Computed values

SevenNet-0 (machine-learned potential) gives antifluorite Li2Se (Fm-3m) (+1% biaxial strain in the (001) plane) a strain energy Es of 0.780 meV atom⁻¹ and a mean in-plane stress σ∥ (positive = tensile) of 0.666 GPa. r2SCAN+U predicts that MnTcBr6 (No. 148) has a volume of 27.1 Å^3/atom. Experimentally, Mo3Ga (Pm-3n) has a = 4.944 Å (A15). r²SCAN predicts that A15 Mo3Ga (No. 223) has a lattice parameter a of 4.939 Å, a density ρ of 9.854 g cm⁻³ and an average nearest-neighbor distance of 2.543 Å. PBEsol predicts that LiHg2AlCl6 (No. 1) has a ΔHf of -1.24 eV per atom. r²SCAN gives Ag3Ta3O6(BO3)2 (P-62m) a net magnetization of 0.00 μB per atom. In the lab, GeF2 (P212121) shows a cohesive energy of 4.19 eV per atom (heats of formation). In the lab, GeF2 (orthorhombic, P212121) shows a density of 3.64 g/cm³ (298 K). r2SCAN+rVV10 predicts that germanium difluoride (No. 60) has a density ρ of 4.01 g cm⁻³, a decomposition energy ΔEd (compound minus competing phases) of 39 meV atom⁻¹ and an atomisation energy per atom of 4.13 eV per atom. PBE gives EuRh2Be2 (I4/mmm) a volume of 16.1 Å^3/atom. PBE0@PBE predicts that BeCdSSe (P3m1) (-0.75% biaxial strain in the (0001) plane) has a calculated band-gap energy of 2.59 eV.